| Formula | Symmetry | Theory | DOS(E$_{F}$) [per eV per atom] |
|---|---|---|---|
| Ni2SbTe | P-6m2 | DFT-r2SCAN | 0.59 |
| orthorhombic Eu$_{5}$Pt$_{4}$ | Pnma, #62 | DFT-r2SCAN | 1.00 |
| Zr3Ni2IrAl3 | P-62m | DFT-r2SCAN | 0.65 |
| tetragonal SrFe$_{4}$Ge$_{6}$ | I$\bar{4}$2m, #121 | DFT-r2SCAN | 0.48 |